Simulation summary

Sr₂AgO₄ (No. 139) / vdW-DF / unit cell volume: 222.2 Å³ / number of formula units Z: 2
ordered CdSe₀.₈Te₀.₂ (No. 12) / DFT (LDA) / unit cell volume (20 atoms): 457.4 Å³
GaInNAs (No. 156) / PET-MAD-S 1.6 (machine-learned potential) / unit cell volume (Z = 1): 75.84 Å³
Ti₅S₂ (No. 139) / r2SCAN+rVV10 / unit cell volume: 230.0 Å³ / number of formula units Z: 2